Calculations on Ag2TcF8 (C2/m, monoclinic) with r²SCAN yield a Curie point Tc of 160 K, a molecular-field ordering temperature of 254 K, a Curie–Weiss temperature of -71 K and a spin-wave bandwidth of 390 meV.
With r²SCAN, we obtain for Ti2Mn (I4/mmm, tetragonal) a Curie point Tc of 238 K, a molecular-field ordering temperature of 279 K and a Curie–Weiss temperature of 279 K.